## nickel monocarbide (No. 164)
r2SCAN+rVV10 results
unit-cell volume: 377.6 Å³
number of atoms in the cell: 40